C2 Cs1 Rb1 in Pnma | r2SCAN meta-GGA | effective mass of electrons along the crystallographic b axis 1.0 m_0 | electron effective mass along the a axis 1.1 m_0 | m_e* along c 4.2 m_0
O6 Se1 Sm2 in P21/c | r2SCAN meta-GGA | effective mass of electrons along the crystallographic b axis 0.71 m_0 | electron mass 9° off the c-axis 1.1 m_0 | m_n* at 9° to the bc-plane normal 2.0 m_0